DFT results

When NiAs-type TiAs (P63/mmc) (at 4 GPa) is calculated with PBEsol+DMFT, the Sommerfeld parameter γ is 4.828 mJ/(mol K²).
We ran PBEsol+DMFT on tetragonal MoZr₅Si₄ (P4/m) and found that its Sommerfeld parameter γ is 10.09 mJ/(mol K²).
When PtCoAl (C2/m) is calculated with PBEsol+DMFT, the Sommerfeld parameter γ is 22.929 mJ/(mol K²).
When tetragonal Fe₂GdB₂(101) (I4/mmm) (13.4 Å film) is calculated with PBEsol+DMFT, the Sommerfeld parameter γ is 31.150 mJ/(mol K²).
When orthorhombic ZnFeNb₂ (Cmmm) is calculated with PBEsol+DMFT, the Sommerfeld parameter γ is 14.072 mJ/(mol K²).
We ran PBEsol+DMFT on Ir5Ni (Pm) (at 4 GPa) and found that its Sommerfeld parameter γ is 19.710 mJ/(mol K²).
When monoclinic Mo₂VTa (C2/m) is calculated with PBEsol+DMFT, the Sommerfeld parameter γ is 9.148 mJ/(mol K²).
We ran PBEsol+DMFT on cubic CoFe₂ (Fd3̄m) and found that its Sommerfeld parameter γ is 84.18 mJ/(mol K²).